Simulation summary

Pd9In7Se4 (R-3m) | r²SCAN+rVV10 | volume of the conventional unit cell (hexagonal axes, Z = 3) 1162 Å³
TiNb3C2N2 (I4/mmm) | r2SCAN | volume of the conventional unit cell 171.4 Å³ | number of atoms in the cell 16
Ti2VCN2 (P3m1) | PET-OMAD-S (machine-learned potential) | volume of the conventional unit cell 54.89 Å³ | number of formula units Z 1 | volume per atom 9.148 Å³
fluorite-type PtIn2 | r2SCAN | volume of the conventional unit cell (Z = 4) 262.8 Å³
Zr2HgAl (Cmmm) | BEEF-vdW | volume of the conventional unit cell (Z = 2) 165.1 Å³
WMoRuB2 (Cmmm) | SevenNet-l3i5 (machine-learned potential) | volume of the conventional unit cell (20 atoms) 225.9 Å³
Li2NbBiO6 (R-3) | r²SCAN+D3(BJ)-ATM | volume of the conventional unit cell (hexagonal axes, Z = 3) 332.5 Å³
Ti3Hg (Pm-3m) | r2SCAN | volume of the conventional unit cell 69.76 Å³ | number of atoms in the cell 4 | volume per atom 17.44 Å³
CdZn5Te6 (P3m1) | PBEsol | volume of the conventional unit cell 346.7 Å³ | number of atoms in the cell 12
magnesium metasilicate (C2/m) | MACE-MPA-0 (machine-learned potential) | volume of the conventional unit cell 188.6 Å³ | number of atoms in the cell 20
Fe(OH)F2 (I4122) | r²SCAN+U | volume of the conventional unit cell 575.2 Å³ | number of atoms in the cell 40
Mo2SbP (Pmn21) | HSE06 | volume of the conventional unit cell 133.1 Å³ | number of atoms in the cell 8
TaBSe (R-3m) | HSE06+D3(BJ) | volume of the conventional unit cell (hexagonal axes) 253.1 Å³ | number of atoms in the cell 18
TaNbInC (P-3m1) | HSE06 | volume of the conventional unit cell 124.2 Å³ | number of atoms in the cell 8
InAl7P5As3 (Cm) | vdW-DF-C09 | volume of the conventional unit cell (32 atoms) 716.9 Å³
InMo6S8 (R-3) | r2SCAN | volume of the conventional unit cell (hexagonal axes) 835.2 Å³ | number of atoms in the cell 45
ZrTiV2O8 (C222) | PET-OMat-S (machine-learned potential) | volume of the conventional unit cell 295.3 Å³ | number of formula units Z 2 | volume per atom 12.30 Å³
Gd2NbB6 (P6/mmm) | PBE | volume of the conventional unit cell 100.1 Å³ | number of formula units Z 1
Ca2IBr3 (R-3m) | r²SCAN+rVV10 | volume of the conventional unit cell (hexagonal axes) 1247 Å³ | number of atoms in the cell 36
TiO2 (P3121) | PBE | volume of the conventional unit cell 180.5 Å³ | number of formula units Z 3 | volume per atom 20.05 Å³
PtAgCuAl (Pmmm) | r2SCAN | volume of the conventional unit cell 57.60 Å³ | number of formula units Z 1
Ba3Zr4SnO12 (R3m) | r2SCAN | volume of the conventional unit cell (hexagonal axes) 894.0 Å³ | number of formula units Z 3
MnCoPt6 (P4mm) | PET-OMat-S (machine-learned potential) | volume of the conventional unit cell (8 atoms) 119.2 Å³
Ba3IrC3N3 (P63/m) | PBEsol | volume of the conventional unit cell (20 atoms) 417.6 Å³ | volume per atom 20.88 Å³